Calculations on Ga6CuCo5 in P2/m, No. 10 with r2SCAN yield a formation energy relative to the convex hull of 37 meV per atom, an E_coh per atom of 3.86 eV per atom, an electronic DOS g(EF) of 0.31 per eV per atom, a bare Sommerfeld coefficient of 8.9 mJ/(mol K²) and a density of 9.00 g/cm³.